## glassy Co-Fe-B-C (30 at.% Fe, 28 at.% B and 5 at.% C, balance Co)
DFT (r2SCAN) results
remark: a learned potential made the glass
phonon entropy at 300 K: 2.67 k_B per atom
zero-point vibrational energy (ZPVE): 57.5 meV atom⁻¹

## orthorhombic Ba3Pd2Zn3 (Cmcm)
DFT (r2SCAN) results
convex hull distance ΔE_hull: 22 meV atom⁻¹
cohesive energy Ec: 2.79 eV per atom
density of states at the Fermi energy: 0.56 per eV per atom
γ_band: 10.48 mJ/(mol K²)
density: 6.17 g/cm^3

## rhombohedral CrB3 (R-3m)
PBEsol+DMFT results
electronic specific heat coefficient: 0.356 mJ/(mol K²)

## tetragonal LaOs4B4 (P42/n)
DFT (r2SCAN) results
convex hull distance ΔE_hull: 0.0 meV atom⁻¹
cohesive energy Ec: 7.23 eV per atom
density of states at the Fermi energy: 0.68 per eV per atom
γ_band: 14.40 mJ/(mol K²)
density: 13.47 g/cm^3
formation enthalpy with spin-orbit coupling: -0.425 eV per atom